DFT (r2SCAN) predicts that PdCu5Zn6 [Cmmm, orthorhombic] has a Cu–Zn nearest-neighbor distance of 2.53 angstrom and a Pd–Zn nearest-neighbor distance of 2.59 angstrom. DFT (r2SCAN) gives K3InO3 [P-1, triclinic] an In–O nearest-neighbor distance of 2.03 angstrom and a K–O nearest-neighbor distance of 2.62 angstrom. r²SCAN+rVV10 gives TlOsHCl6 [Cm, monoclinic] a H–Cl nearest-neighbor distance of 1.44 angstrom, an Os–Cl nearest-neighbor distance of 2.32 angstrom and a Tl–Cl nearest-neighbor distance of 3.20 angstrom. DFT (r2SCAN) predicts that La2Ni4Ge3Si [P-4m2, tetragonal] has a Ni–Ge nearest-neighbor distance of 2.38 angstrom, a Ni–Si nearest-neighbor distance of 2.38 angstrom and a La–Ge nearest-neighbor distance of 3.18 angstrom.